At the CHGNet 0.3.0 (machine-learned potential) level, ordered Cs0.25K0.75H (I4/mmm, #139) shows a conventional cell volume (16 atoms) of 395.5 Å³.

According to HISS+SOC, YFeIrSi2 (I-4m2, #119) has a conventional cell volume of 154.1 Å³ and a number of formula units Z of 2.

According to PBE, Na2KS3 (Amm2, #38) has a conventional cell volume (24 atoms) of 619.4 Å³.

According to MACE-MPA-0+D3(BJ) (machine-learned potential), Cu2AlGaO4 (R-3m) has a conventional cell volume (hexagonal axes, 24 atoms) of 254.1 Å³.

At the PBEsol level, tetragonal YNbO4 (I41/a) shows a conventional cell volume (24 atoms) of 290.7 Å³ and a volume per atom of 12.11 Å³.

According to PBEsol, Cd3PBrI2 (Pm, #6) has a conventional cell volume of 239.7 Å³ and a number of formula units Z of 1.

At the EAM (force field) level, WAu (Pm-3m, #221) shows a conventional cell volume (Z = 1) of 33.92 Å³.

At the PBEsol level, HfPdGe (Pnma, #62) shows a conventional cell volume of 196.9 Å³ and a number of formula units Z of 4.

According to r2SCAN+D3(BJ), SbS2 (C2/m) has a conventional cell volume (12 atoms) of 278.5 Å³.

At the r2SCAN level, yttrium pyrosilicate (Fd-3m, #227) shows a conventional cell volume (Z = 8) of 888.8 Å³.

According to r2SCAN, Ca6Pt2In (Immm, #71) has a conventional cell volume of 1040 Å³ and a number of formula units Z of 4.

According to r2SCAN, BaAs2O6 (C2/c, #15) has a conventional cell volume of 512.8 Å³, a number of atoms in the cell of 36 and a volume per atom of 14.24 Å³.

According to PET-MAD-S 1.6 (machine-learned potential), B2 ruthenium aluminide (Pm-3m, #221) has a conventional cell volume of 26.48 Å³ and a number of formula units Z of 1.

According to r2SCAN, MnNi2Pt3 (Pmmm, #47) has a conventional cell volume (Z = 2) of 163.7 Å³ and a volume per atom of 13.64 Å³.

At the r2SCAN level, Ba3Ir2Si4 (C2/m, #12) shows a conventional cell volume of 448.0 Å³ and a number of formula units Z of 2.

According to N12, Pt3Sn2Pb (R32, #155) has a conventional cell volume (hexagonal axes) of 747.0 Å³ and a number of atoms in the cell of 36.